## InAlN2(110) (space group I-42d), 10.0 Å thick film
PBE0@PBE results
calculated minimum direct energy gap: 3.004 eV
observed: Al0.5In0.5N (alloy, wurtzite, P63mc): optical gap 2.56 eV (film, sputtered on sapphire, degenerate n-type 10^20-10^21 cm-3, Burstein-Moss shifted)

## SrPdBi (space group Pnma)
r²SCAN results
cell volume per atom: 26 Å3/atom

## NaSnTeI (space group Pmm2)
r2SCAN+rVV10 with independent particles and G0W0's gap, where absorption reaches 1 per μm results
optical absorption edge taken at α = 1 μm⁻¹: 0.93 eV

## GaAl2N3 (space group I4/mmm), -1.5% biaxial strain parallel to (100)
r²SCAN results
electron effective mass: 0.50 m₀

## c-AlN with 10^16.4 cm⁻³ of Mg incorporated during growth (1400 °C, anion share 1, 10^0 bar hydrogen) and a subsequent anneal at 1400 °C
r2SCAN results
remark: hydrogen from H2 or its compound with the anion, whichever gives it the lower chemical potential
E_F (T = 300 K): 0.288 eV
acceptor ionization energy: 0.300 eV
log10 of the solubility limit in cm⁻³: 19.07
chemical potential excess over saturation: -1.71 eV

## Au2Be2Pb (space group I4/mmm)
r²SCAN results
crystal density: 11.95 g cm⁻³
E_coh per atom: 3.50 eV atom⁻¹
density of states at the Fermi energy: 0.27 per eV per atom

## B3 AlP
WC results
bulk modulus B: 84 GPa
observed: bulk modulus 95 GPa

## CsCl-type MgAg, +4.5% biaxial strain parallel to (001)
EAM (force field) results
softest optical mode frequency at q = 0 (negative if unstable): 201.5 cm-1